Calculated properties

* Sr₃Cu₄Ge₄ in Immm, (011)-oriented surface: r²SCAN+rVV10 WF 2.5 eV
* ThZn4 in I4/mmm, (100) surface, 8.4 Å film: HSEsol WF 4.0 eV
* MgNb₃O₈ in Cm, (010)-oriented surface, outermost layer half a plane of MgNb₃O₈, subsurface MgNb₃O₈: r2SCAN WF 3.8 eV
* Mg₅Ru in C2/m, (10-1)-oriented surface: r2SCAN WF 3.2 eV
* LaRuNiGa₂ in P4/nmm, (100)-oriented surface, 4.3 Å film: PBEsol WF 3.1 eV
* Li₂InAl in R-3m, (01-18)-oriented surface: r2SCAN WF 3.9 eV